r²SCAN+rVV10 predicts that In7AlP8 (F-43m) has a heat capacity Cv at 50 K of 107 J/(mol K), a heat capacity Cv at 100 K of 202 J/(mol K), a heat capacity Cv at 200 K of 315 J/(mol K), a heat capacity Cv at 298 K of 357 J/(mol K), a heat capacity Cv at 600 K of 387 J/(mol K) and a heat capacity Cv at 1000 K of 395 J/(mol K).
r²SCAN+rVV10 gives rhombohedral Ba3F3Se (R-3) a heat capacity Cv at 50 K of 65.8 J/(mol K), a heat capacity Cv at 100 K of 124.6 J/(mol K), a heat capacity Cv at 200 K of 158.9 J/(mol K), a heat capacity Cv at 298 K of 167.3 J/(mol K), a heat capacity Cv at 600 K of 172.9 J/(mol K) and a heat capacity Cv at 1000 K of 173.6 J/(mol K).
r²SCAN+rVV10 predicts that SiTe (Cmc21) has a heat capacity Cv at 50 K of 18.0 J/(mol K), a heat capacity Cv at 100 K of 28.0 J/(mol K), a heat capacity Cv at 200 K of 39.6 J/(mol K), a heat capacity Cv at 298 K of 44.4 J/(mol K), a heat capacity Cv at 600 K of 48.4 J/(mol K) and a heat capacity Cv at 1000 K of 49.4 J/(mol K).
r2SCAN meta-GGA gives Sr2InTaO6 (P21/c) a heat capacity Cv at 50 K of 41 J/(mol K), a heat capacity Cv at 100 K of 101 J/(mol K), a heat capacity Cv at 200 K of 170 J/(mol K), a heat capacity Cv at 298 K of 203 J/(mol K), a heat capacity Cv at 600 K of 235 J/(mol K) and a heat capacity Cv at 1000 K of 244 J/(mol K).